r²SCAN with independent particles and HSE06's gap, at long wavelengths run on hafnium zirconium nitride Hf2ZrN4 (space group Cmcm, No. 63) finished: long-wavelength birefringence in the independent-particle approximation = 0.394, long-wavelength refractive index (IPA) = 3.10
r²SCAN with independent particles and HSE06's gap, at long wavelengths run on HgCuTeI (space group Pmma, No. 51) finished: long-wavelength birefringence in the independent-particle approximation = 0.360, long-wavelength refractive index (IPA) = 2.74
r²SCAN with independent particles and HSE06's gap, at long wavelengths run on GdCuS2 (space group P21/c) finished: long-wavelength birefringence in the independent-particle approximation = 0.090, long-wavelength refractive index (IPA) = 2.82
r²SCAN with independent particles and HSE06's gap, at long wavelengths run on K2TeSe (space group Pnma) finished: long-wavelength birefringence in the independent-particle approximation = 0.858, long-wavelength refractive index (IPA) = 2.41